DFT results

Compound & Symmetry & Case & Functional & Remark & Result \\
\hline
orthorhombic Hg3Te2S & Cmc2_1, orthorhombic & CB electrons & r2SCAN + SOC & The undoped crystal's own electrons and holes change the coefficient by 10 μV/K or more up to 10¹⁸ per cm³ at 300 K, up to 10¹⁹ at 600 K and up to 10¹⁹ at 900 K, and the second set's often at heavier doping and lower temperature too. Those values hang on the gap, and on giving electrons and holes the same relaxation time. r2SCAN usually makes a gap too narrow & thermopower at 300 K for a doping level of 1e+18 cm⁻³ -91 μV K⁻¹; thermopower at 300 K for a doping level of 1e+19 cm⁻³ -56 μV K⁻¹ \\
BaLaAuO3 & Cmcm & electrons & HSE06 + SOC & - & thermopower at 300 K for a doping level of 1e+18 cm⁻³ -580 μV K⁻¹; thermopower at 300 K for a doping level of 1e+19 cm⁻³ -381 μV K⁻¹; thermopower at 300 K for a doping level of 1e+20 cm⁻³ -184 μV K⁻¹; thermopower at 300 K for a doping level of 1e+21 cm⁻³ -31 μV K⁻¹ \\
monoclinic C2H6BaN8O4 & C2/c, monoclinic & CB electrons & r2SCAN + SOC & - & thermopower at 300 K for a doping level of 1e+18 cm⁻³ -717 μV K⁻¹; thermopower at 300 K for a doping level of 1e+19 cm⁻³ -519 μV K⁻¹; thermopower at 300 K for a doping level of 1e+20 cm⁻³ -321 μV K⁻¹; thermopower at 300 K for a doping level of 1e+21 cm⁻³ -124 μV K⁻¹ \\
ZnHfF6 & Fm-3m & holes & HSE06 + SOC & - & thermopower at 300 K for a doping level of 1e+18 cm⁻³ 716 μV K⁻¹; thermopower at 300 K for a doping level of 1e+19 cm⁻³ 518 μV K⁻¹; thermopower at 300 K for a doping level of 1e+20 cm⁻³ 326 μV K⁻¹; thermopower at 300 K for a doping level of 1e+21 cm⁻³ 152 μV K⁻¹ \\